DFT results

We ran DFT (r2SCAN) on CoNi2InC in P4/mmm and found that its unscreened Drude plasma energy is 3.45 eV, its lowest plasmon energy is 15.29 eV, its total solar absorptance of an opaque surface is 53 %, its T_vis of a 10 nm film is 35 %, its spectral extent of optical hyperbolicity is 0.00 eV and its ⟨ε2^inter⟩ (800–2500 nm) is 23. We ran DFT (r2SCAN) on IrZr3 in Cmcm, orthorhombic and found that its unscreened Drude plasma energy is 3.14 eV, its unscreened plasma energy (minimum over polarisation directions) is 2.73 eV, its lowest plasmon energy is 14.59 eV, its plasmonic quality factor −ε1/ε2 at 633 nm is 0.14, its total solar absorptance of an opaque surface is 38 % and its T_vis of a 10 nm film is 20 %. We ran DFT (r2SCAN) on Pd5SnY6 in Cmmm, orthorhombic and found that its unscreened Drude plasma energy is 3.75 eV, its unscreened plasma energy (minimum over polarisation directions) is 3.62 eV, its lowest plasmon energy is 11.27 eV, its plasmonic quality factor −ε1/ε2 at 633 nm is 0.26, its total solar absorptance of an opaque surface is 42 % and its T_vis of a 10 nm film is 47 %. When YAuZn2 in Cmcm is calculated with DFT (r2SCAN), the unscreened Drude plasma energy is 4.80 eV, the unscreened plasma energy (minimum over polarisation directions) is 4.38 eV, the lowest plasmon energy is 11.69 eV, the plasmonic quality factor −ε1/ε2 at 633 nm is 0.31, the total solar absorptance of an opaque surface is 38 % and the T_vis of a 10 nm film is 31 %. When Ti5Ru6Ga in Immm is calculated with DFT (r2SCAN), the unscreened Drude plasma energy is 3.52 eV, the unscreened plasma energy (minimum over polarisation directions) is 3.24 eV, the lowest plasmon energy is 12.52 eV, the total solar absorptance of an opaque surface is 44 %, the T_vis of a 10 nm film is 10 % and the spectral extent of optical hyperbolicity is 0.00 eV. When Co2AuGe4 in R-3m is calculated with DFT (r2SCAN), the unscreened Drude plasma energy is 5.32 eV, the unscreened plasma energy (minimum over polarisation directions) is 3.05 eV, the lowest plasmon energy is 18.21 eV, the total solar absorptance of an opaque surface is 43 %, the T_vis of a 10 nm film is 27 % and the spectral extent of optical hyperbolicity is 0.00 eV. When IrSb2 in Pnnm is calculated with DFT (r2SCAN), the unscreened Drude plasma energy is 3.62 eV, the unscreened plasma energy (minimum over polarisation directions) is 2.91 eV, the lowest plasmon energy is 18.61 eV, the total solar absorptance of an opaque surface is 57 %, the T_vis of a 10 nm film is 32 % and the spectral extent of optical hyperbolicity is 0.13 eV. We ran DFT (r2SCAN) on Ti4GaSnC2 in P-6m2 and found that its unscreened Drude plasma energy is 3.73 eV, its unscreened plasma energy (minimum over polarisation directions) is 2.75 eV, its lowest plasmon energy is 16.11 eV, its total solar absorptance of an opaque surface is 47 %, its T_vis of a 10 nm film is 25 % and its spectral extent of optical hyperbolicity is 0.00 eV. We ran DFT (r2SCAN) on C2ScV in P63/mmc, hexagonal and found that its unscreened Drude plasma energy is 4.48 eV, its unscreened plasma energy (minimum over polarisation directions) is 3.55 eV, its lowest plasmon energy is 11.80 eV, its total solar absorptance of an opaque surface is 49 %, its T_vis of a 10 nm film is 42 % and its spectral extent of optical hyperbolicity is 0.00 eV. We ran DFT (r2SCAN) on InNi5Sc12 in Immm, orthorhombic and found that its unscreened Drude plasma energy is 1.75 eV, its unscreened plasma energy (minimum over polarisation directions) is 1.42 eV, its lowest plasmon energy is 13.19 eV, its plasmonic quality factor −ε1/ε2 at 633 nm is 0.16, its total solar absorptance of an opaque surface is 43 % and its T_vis of a 10 nm film is 28 %. When Ca2Ge4Ir3Pd in P-4m2, tetragonal is calculated with DFT (r2SCAN), the unscreened Drude plasma energy is 3.89 eV, the unscreened plasma energy (minimum over polarisation directions) is 2.53 eV, the lowest plasmon energy is 16.75 eV, the plasmonic quality factor −ε1/ε2 at 633 nm is 0.87, the total solar absorptance of an opaque surface is 36 % and the T_vis of a 10 nm film is 36 %. We ran DFT (r2SCAN) on CoIr in Pmmn, orthorhombic and found that its unscreened Drude plasma energy is 5.12 eV, its unscreened plasma energy (minimum over polarisation directions) is 3.83 eV, its plasmonic quality factor −ε1/ε2 at 633 nm is 0.17, its total solar absorptance of an opaque surface is 32 %, its T_vis of a 10 nm film is 10 % and its spectral extent of optical hyperbolicity is 0.00 eV. When MgNi2Zr2 in P4/mbm, tetragonal is calculated with DFT (r2SCAN), the unscreened Drude plasma energy is 3.24 eV, the unscreened plasma energy (minimum over polarisation directions) is 2.86 eV, the lowest plasmon energy is 14.97 eV, the plasmonic quality factor −ε1/ε2 at 633 nm is 0.04, the total solar absorptance of an opaque surface is 41 % and the T_vis of a 10 nm film is 24 %. We ran r2SCAN+rVV10 on Cs3S6Th2Y in C2/m, monoclinic and found that its unscreened Drude plasma energy is 2.53 eV, its unscreened plasma energy (minimum over polarisation directions) is 1.63 eV, its lowest plasmon energy is 12.89 eV, its total solar absorptance of an opaque surface is 78 %, its T_vis of a 10 nm film is 84 % and its spectral extent of optical hyperbolicity is 0.20 eV. When Au9Ca2Zn3 in C222, orthorhombic is calculated with DFT (r2SCAN), the unscreened Drude plasma energy is 5.26 eV, the unscreened plasma energy (minimum over polarisation directions) is 5.13 eV, the plasmonic quality factor −ε1/ε2 at 633 nm is 0.81, the total solar absorptance of an opaque surface is 30 %, the T_vis of a 10 nm film is 26 % and the spectral extent of optical hyperbolicity is 0.00 eV. We ran DFT (r2SCAN) on GeMg3Ni2 in Fd-3m, cubic and found that its unscreened Drude plasma energy is 4.24 eV, its lowest plasmon energy is 15.66 eV, its plasmonic quality factor −ε1/ε2 at 633 nm is 0.49, its total solar absorptance of an opaque surface is 37 %, its T_vis of a 10 nm film is 21 % and its ⟨ε2^inter⟩ (800–2500 nm) is 35. When Ti2Nb5Rh in Pbam is calculated with DFT (r2SCAN), the unscreened Drude plasma energy is 5.06 eV, the unscreened plasma energy (minimum over polarisation directions) is 3.68 eV, the lowest plasmon energy is 10.72 eV, the plasmonic quality factor −ε1/ε2 at 633 nm is 0.37, the total solar absorptance of an opaque surface is 32 % and the T_vis of a 10 nm film is 20 %. We ran DFT (r2SCAN) on CoGeSn in F-43m, cubic and found that its unscreened Drude plasma energy is 5.23 eV, its lowest plasmon energy is 16.97 eV, its total solar absorptance of an opaque surface is 45 %, its T_vis of a 10 nm film is 20 % and its ⟨ε2^inter⟩ (800–2500 nm) is 20. We ran DFT (r2SCAN) on AsNb3S3 in P63/m, hexagonal and found that its unscreened Drude plasma energy is 2.12 eV, its unscreened plasma energy (minimum over polarisation directions) is 1.36 eV, its lowest plasmon energy is 20.71 eV, its total solar absorptance of an opaque surface is 57 %, its T_vis of a 10 nm film is 33 % and its spectral extent of optical hyperbolicity is 0.00 eV. When NiRhSnZn in F-43m, cubic is calculated with DFT (r2SCAN), the unscreened Drude plasma energy is 6.29 eV, the lowest plasmon energy is 13.14 eV, the plasmonic quality factor −ε1/ε2 at 633 nm is 0.14, the total solar absorptance of an opaque surface is 42 %, the T_vis of a 10 nm film is 40 % and the ⟨ε2^inter⟩ (800–2500 nm) is 9.6. We ran DFT (r2SCAN) on Cu4LaPd in P-6m2, hexagonal and found that its unscreened Drude plasma energy is 4.36 eV, its unscreened plasma energy (minimum over polarisation directions) is 3.39 eV, its plasmonic quality factor −ε1/ε2 at 633 nm is 0.34, its total solar absorptance of an opaque surface is 35 %, its T_vis of a 10 nm film is 34 % and its ⟨ε2^inter⟩ (800–2500 nm) is 48. We ran DFT (r2SCAN) on BeNi2Sc2 in C2/c, monoclinic and found that its unscreened Drude plasma energy is 3.36 eV, its unscreened plasma energy (minimum over polarisation directions) is 2.41 eV, its lowest plasmon energy is 14.17 eV, its plasmonic quality factor −ε1/ε2 at 633 nm is 0.21, its total solar absorptance of an opaque surface is 38 % and its T_vis of a 10 nm film is 27 %. When Ca2CuGa4Zn3 in P-4m2, tetragonal is calculated with DFT (r2SCAN), the unscreened Drude plasma energy is 6.48 eV, the unscreened plasma energy (minimum over polarisation directions) is 6.08 eV, the lowest plasmon energy is 13.14 eV, the plasmonic quality factor −ε1/ε2 at 633 nm is 0.89, the total solar absorptance of an opaque surface is 32 % and the T_vis of a 10 nm film is 34 %. When Mg4AuGe in P4/mmm is calculated with DFT (r2SCAN), the unscreened Drude plasma energy is 5.14 eV, the lowest plasmon energy is 11.21 eV, the plasmonic quality factor −ε1/ε2 at 633 nm is 0.31, the total solar absorptance of an opaque surface is 40 %, the T_vis of a 10 nm film is 42 % and the spectral extent of optical hyperbolicity is 0.00 eV. We ran DFT (r2SCAN) on NiRuY2 in Fm-3m, cubic and found that its unscreened Drude plasma energy is 4.12 eV, its lowest plasmon energy is 10.93 eV, its plasmonic quality factor −ε1/ε2 at 633 nm is 0.21, its total solar absorptance of an opaque surface is 42 %, its T_vis of a 10 nm film is 36 % and its ⟨ε2^inter⟩ (800–2500 nm) is 43. When Ti4Ru in R-3m is calculated with DFT (r2SCAN), the unscreened Drude plasma energy is 3.43 eV, the lowest plasmon energy is 9.74 eV, the total solar absorptance of an opaque surface is 43 %, the T_vis of a 10 nm film is 16 %, the spectral extent of optical hyperbolicity is 0.00 eV and the ⟨ε2^inter⟩ (800–2500 nm) is 32. When ThPb3 in Pm-3m is calculated with DFT (r2SCAN), the unscreened Drude plasma energy is 6.66 eV, the plasmonic quality factor −ε1/ε2 at 633 nm is 0.47, the total solar absorptance of an opaque surface is 29 %, the T_vis of a 10 nm film is 17 % and the ⟨ε2^inter⟩ (800–2500 nm) is 29. When TiAl3-type Pd3Tl is calculated with DFT (r2SCAN), the unscreened Drude plasma energy is 5.75 eV, the unscreened plasma energy (minimum over polarisation directions) is 5.50 eV, the plasmonic quality factor −ε1/ε2 at 633 nm is 0.44, the total solar absorptance of an opaque surface is 37 %, the T_vis of a 10 nm film is 26 % and the spectral extent of optical hyperbolicity is 0.00 eV. We ran DFT (r2SCAN) on Hf2TiPtN in P4/mmm and found that its unscreened Drude plasma energy is 3.23 eV, its lowest plasmon energy is 13.49 eV, its total solar absorptance of an opaque surface is 48 %, its T_vis of a 10 nm film is 27 %, its spectral extent of optical hyperbolicity is 0.00 eV and its ⟨ε2^inter⟩ (800–2500 nm) is 25. When Ge2HfNi in P4/nmm, tetragonal is calculated with DFT (r2SCAN), the unscreened Drude plasma energy is 4.32 eV, the unscreened plasma energy (minimum over polarisation directions) is 3.53 eV, the lowest plasmon energy is 18.28 eV, the plasmonic quality factor −ε1/ε2 at 633 nm is 0.26, the total solar absorptance of an opaque surface is 37 % and the T_vis of a 10 nm film is 25 %. We ran DFT (r2SCAN) on Cu4Ge4Zr3 in Immm, orthorhombic and found that its unscreened Drude plasma energy is 3.41 eV, its unscreened plasma energy (minimum over polarisation directions) is 3.11 eV, its lowest plasmon energy is 16.87 eV, its total solar absorptance of an opaque surface is 48 %, its T_vis of a 10 nm film is 20 % and its spectral extent of optical hyperbolicity is 0.00 eV. We ran DFT (r2SCAN) on HfNbSi in Pnma, orthorhombic and found that its unscreened Drude plasma energy is 3.16 eV, its unscreened plasma energy (minimum over polarisation directions) is 2.76 eV, its lowest plasmon energy is 19.14 eV, its total solar absorptance of an opaque surface is 45 %, its T_vis of a 10 nm film is 22 % and its spectral extent of optical hyperbolicity is 0.00 eV.